DFT results

tetragonal ZnHgTe₂ (space group P4/mmm)
functional: PBEsol
unit cell volume: 100.3 Å³
number of formula units Z: 1

ZnPb2SnS4 (space group C2/m)
functional: LDA
unit-cell volume (Z = 2): 349.7 Å³
volume per atom: 21.86 Å³

rhombohedral Li₈Sr₂Ga₉ (space group R-3m)
functional: r2SCAN
volume of the conventional unit cell (hexagonal axes): 1043 Å³
number of atoms in the cell: 57

Ti5AgAl4 (space group P4/mmm)
functional: r2SCAN
volume of the conventional unit cell (Z = 1): 161.8 Å³
volume per atom: 16.18 Å³

monoclinic ordered NbGe₀.₇₅Sn₀.₂₅ (space group Pm)
functional: HSEsol+SOC
volume of the conventional unit cell: 149.7 Å³
number of atoms in the cell: 8

B3 beryllium telluride
functional: r2SCANh
volume of the unit cell (Z = 4): 180.3 Å³

tetragonal yttrium disilicide
functional: PET-OMat-S (machine-learned potential)
volume of the conventional unit cell (12 atoms): 231.4 Å³
volume per atom: 19.28 Å³

MgSc3Pt2 (space group P4/mmm)
functional: PET-MAD-S 1.6 (machine-learned potential)
cell volume V: 115.5 Å³
number of atoms in the cell: 6

orthorhombic bismuth zinc oxyborate (space group Pba2)
functional: r2SCAN
unit-cell volume (48 atoms): 585.1 Å³

orthorhombic CsNbWO₅F₂ (space group Pmm2)
functional: r2SCAN+rVV10
unit cell volume (20 atoms): 309.2 Å³

orthorhombic Th₂CoNi (space group Amm2)
functional: r2SCAN
unit cell volume (8 atoms): 168.6 Å³

trigonal PbCdS₂ (space group P3m1)
functional: PBE
unit cell volume (4 atoms): 122.8 Å³
volume per atom: 30.71 Å³

trigonal NaGa₇Hf₂N₁₀ (space group P3m1)
functional: r2SCAN
unit cell volume: 236.4 Å³
number of atoms in the cell: 20

trigonal InGaNAs (space group P3m1)
functional: PBEsol
unit cell volume (4 atoms): 74.49 Å³

monoclinic GeSiN₂O (space group Cm)
functional: PET-OMat-S (machine-learned potential)
unit cell volume: 261.0 Å³
number of formula units Z: 4
volume per atom: 13.05 Å³

cubic potassium tantalum oxide
functional: PBEsol
volume of the conventional unit cell: 63.53 Å³
number of atoms in the cell: 5
volume per atom: 12.71 Å³

orthorhombic ordered HfGe₀.₅Si₀.₅O₄ (space group Imm2)
functional: SevenNet-l3i5 (machine-learned potential)
unit cell volume: 259.9 Å³
number of atoms in the cell: 24
volume per atom: 10.83 Å³

orthorhombic Ga₄SbAs₃ (space group Cmc2₁)
functional: PET-OMat-S+D3(BJ) (machine-learned potential)
cell volume: 779.0 Å³
number of formula units Z: 4
volume per atom: 24.34 Å³

orthorhombic VNbSiGe (space group Pmm2)
functional: HSE03
unit cell volume (Z = 1): 59.93 Å³

trigonal TaZr₂Si₃C₆ (space group P3m1)
functional: PBEsol
cell volume (Z = 1): 153.0 Å³

hexagonal ordered RbAgSe₀.₅Te₀.₅ (space group P-6m2)
functional: ωB97X
unit-cell volume: 196.7 Å³
number of atoms in the cell: 6
volume per atom: 32.79 Å³

Ag2BiTeI3 (space group Amm2)
functional: r2SCAN+D4
volume of the unit cell: 488.0 Å³
number of atoms in the cell: 14

α-gallium trifluoride
functional: PET-OMat (a learned potential that was trained on PBE), at its own relaxed structure and not DFT's
unit cell volume (hexagonal axes, Z = 6): 299.0 Å³
volume per atom: 12.46 Å³

MgNiSn3 (space group Cmmm)
functional: r2SCAN
unit-cell volume: 462.8 Å³
number of formula units Z: 4